DFT results

- Li3IrH2 in P-3m1: r²SCAN E_f -0.38 eV atom⁻¹
- Na2MgF4 in Fd-3m, #227: r²SCAN volume per atom 12.8 Å³/atom
- Hg2FeWO6 in C2/m, #12: r²SCAN+U volume per atom 24.1 Å³/atom
- SrAl2Ga2 in P-3m1, #164: GGA-PBEsol electrical resistivity at 300 K 26.4 micro-ohm cm
- NbMoB3 in Cmcm, #63: r²SCAN localized surface plasmon resonance quality factor −ε1/ε2 at 450 nm 0.19, reflectivity R(λ = 450 nm) 52 %, reflectance difference between polarizations at 450 nm 6 points
- LaLuAl2O6 in R32, #155: r²SCAN theoretical energy gap 5.42 eV
- zinc-blende SiGe in F-43m, (110) surface, 21.8 Å film, hydrogen-capped: GGA-PBE surface electron affinity 3.65 eV
- TaW7 in Im-3m: EAM (force field) lowest optical-branch frequency at the BZ center (negative for an imaginary mode) 118.5 cm^-1